Simulation summary

formula, space group, theory, remark, maximum on-site magnetic moment [μB], saturation magnetic polarisation Js [T], energy of the lowest non-ferromagnetic order relative to the ferromagnetic state [meV per magnetic atom]
EuMg(CO₃)₂, "R32, #155", r²SCAN, the magnetic order is undecided, 6.81, 0.71, 0.0